Computed values

AuScO2 (R-3m) was studied in r2SCAN (remark: doubtful: two programs disagree under PBEsol), where its mean linear thermal expansivity at room temperature equals 5.523 ppm/°C and its Grüneisen γ(300 K) equals 0.983. TiSi2O6 (C2) was studied in PBEsol (remark: doubtful: two programs disagree under PBEsol), where its mean linear thermal expansivity at room temperature equals 13.04 ppm/°C.